Q: What does HISS give for the (100) surface of Ni3Ge (I4/mmm) (3.6 Å film) (remark: doubtful)?
A: The vacuum work function is 4.79 eV.

Q: What does r2SCAN give for Nb3Cr3C (niobium chromium carbide) (Fd-3m) (300 K) (remark: metallic, and in good metals electrons carry most of the heat; the lattice part leaves out scattering by electrons, so may be too high)?
A: The lattice thermal conductivity (k_L) is 16 W/m·K, the isotopically pure κ_ph is 17 W/m·K, the phonon thermal conductivity for a grain size of 100 nm is 7.9 W/m·K, the lattice thermal diffusivity (D_lat) is 6.1 mm²/s, the isochoric heat capacity per unit volume is 2.61 MJ/(m³ K) and the heat-capacity-weighted anharmonic linewidth-to-frequency ratio in percent is 0.19.

Q: What does r2SCAN give for Sm4Mg7Ge6 (samarium magnesium germanide) (C2/m)?
A: The Mg–Ge nearest-neighbor distance is 2.59 Å and the Sm–Ge nearest-neighbor distance is 3.05 Å.

Q: What does r2SCAN+rVV10 shifted to the HSE06 gap give for K2GeAs2 (Ibam)?
A: The static refractive index n(0) is 2.55, the ε_∞ is 6.52, the real part of the complex refractive index at 589 nm is 2.99, the optical anisotropy Δn in the long-wavelength limit is 0.439, the birefringence at 589 nm is 0.471 and the photon energy hν at the 1 per micron onset of direct absorption is 1.88 eV.

Q: What does r2SCAN give for intermetallic LaCu9Al4 (I4/mcm)?
A: The Cu–Al nearest-neighbor distance is 2.47 Å, the shortest Cu–Cu bond length is 2.48 Å and the La–Al nearest-neighbor distance is 3.39 Å.

Q: What does r2SCAN+rVV10 give for Yb2SrSbBr3 (P4/mmm)?
A: The Yb 5d electron count per atom (filled states) is 1.2, the mean energy of the filled ytterbium 5d states measured from the valence band edge is -4.51 eV, the Yb 4f electron count per atom (filled states) is 13.9, the mean energy of the filled ytterbium 4f states measured from the valence band edge is -0.18 eV, the Sb 5s electron count per atom (filled states) is 1.4 and the mean energy of the filled antimony 5s states measured from the valence band edge is -9.63 eV.

Q: What does r2SCAN give for Al2TeO6 (P321)?
A: The elastic stiffness C11 is 409 GPa, the elastic stiffness C12 is 140 GPa, the elastic stiffness C13 is 127 GPa, the elastic stiffness C33 is 315 GPa, the elastic stiffness C44 is 137 GPa and the elastic stiffness C14 is 7.5 GPa.

Q: What does r2SCAN give for MgSc4Se5 (magnesium scandium selenide) (I4/m)?
A: The Im ε_inter at ħω = 0.5 eV is 58, the Im ε_inter at ħω = 0.75 eV is 22, the Im ε_inter at ħω = 1 eV is 9.5, the Im ε_inter at ħω = 1.25 eV is 5.5, the Im ε_inter at ħω = 1.5 eV is 3.8 and the Im ε_inter at ħω = 2 eV is 1.9.

Task: estimate the HSE06 result for SnGePt2O8 (Immm).
Answer: calculated band gap E_g 1.35 eV

Q: What does r2SCAN give for Al_Sn (site 2 of 2) in ordered Sn0.25Si0.75 (P3m1) (1/8 substitution)?
A: The average DOS within approximately ±0.4 eV of the Fermi level is 0.092 states/eV per atom.

Q: What does HSE06 give for Al_Zr in scheelite zirconium germanate?
A: The (1−/3+) CTL above the VBM is 1.29 eV and the (1−/3+) CTL below the CBM is 4.49 eV.

Task: estimate the r2SCAN+rVV10 result for the Sr(111)/LaScO3(100) (orthorhombic perovskite type) interface (remark: this method failed a lab check: a work of adhesion's change between two substrates).
Answer: work of interfacial separation per unit area 0.92 J m⁻², interfacial work of adhesion (bounded above by 2γ of the metal) 0.86 J m⁻² and contact angle 0 °